1. BaMg5Hg2 in Immm, no. 71: r²SCAN E_f -0.28 eV/atom
2. half-Heusler TiIrSb, -2.4% strain applied along the [110] axis: AM05 total energy per atom referenced to zero strain 6.359 meV atom⁻¹, axial stress under uniaxial loading (tensile positive) -4.361 GPa
3. Ag2TaSbO6(103) slab in Imm2, no. 44: r²SCAN (remark: may be polar) surface formation energy 1.04 J m-2
4. NiPt3 in Pm-3m, on the lattice of TaPt3: MACE-MPA-0 (machine-learned potential) lowest optical phonon frequency at Γ (imaginary shown as negative) 86.95 1/cm
5. Tl2CdSiTe4 in I-42m, no. 121, temperature: 600, bands: hse06, carriers: electrons, doping: 19: perturbation theory (r2SCAN) ε_∞ (AMSET input) 10.6
6. Sr2BiAlSe5 in Cmc21, no. 36: r2SCAN+rVV10 magnitude of C_Q(Al) 4.48 MHz, Al NQR frequency ν_NQR (highest line) 1.31 MHz
7. C17H15N3O4S in P-1, no. 2, Cl_O, Wyckoff position 2i (0.48, 0.56, 0.74): r2SCAN+rVV10 with HSE06 band edges zero-phonon line energy E_ZPL for capture of an electron by the defect with charge +1 2.42 eV, relaxation energy for electron capture in charge state +1 0.27 eV, average phonon energy for electron capture in charge state +1 113 meV, PL band maximum ħω_max for radiative capture of a CBM electron in charge state +1 2.15 eV, FWHM at 300 K of the luminescence from electron capture by a centre of charge +1 0.42 eV
8. ZnAl5 in Amm2, no. 38: r²SCAN σ_abs/V for a small spherical nanoparticle in water at λ = 400–700 nm 1.7 μm²/μm³, σ_abs/V for a small spherical nanoparticle in water at λ = 700–1350 nm 0.54 μm²/μm³
9. HgSnSe in Cmcm, no. 63: r2SCAN+rVV10 mean Hg Bader volume 28.9 Å³, mean Sn Bader volume 23.1 Å³, mean Se Bader volume 29.7 Å³
10. LaY5Ag6 in Cmmm, no. 65: r²SCAN Drude plasma frequency 4.12 eV, rms Fermi velocity ⟨v_F²⟩^(1/2) 5.24 ×10⁵ m/s, bulk resistivity × electron mean free path 15.8 ×10⁻¹⁶ Ω m², lowest plasma frequency ω_p 4.00 eV, largest principal value of ω_p 4.23 eV, resistivity–mean free path product along the best axis 14.9 ×10⁻¹⁶ Ω m²
11. NaAgInCl6 in P312, no. 149: r2SCAN+rVV10 first-neighbor distance r(In–Cl) 2.53 angstrom, first-neighbor distance r(Ag–Cl) 2.59 angstrom, first-neighbor distance r(Na–Cl) 2.78 angstrom
12. MgTiNi2Bi2 in I-42d, no. 122, at a temperature of 300 K: r²SCAN lattice thermal conductivity κ_L 6.8 W m-1 K-1, isotopically pure κ_ph 6.9 W m-1 K-1, phonon thermal conductivity for a grain size of 100 nm 4.1 W m-1 K-1, lattice thermal diffusivity (D_lat) 3.3 mm²/s, isochoric heat capacity per unit volume 2.05 MJ/(m³ K), heat-capacity-weighted mean anharmonic linewidth relative to frequency (%) 0.72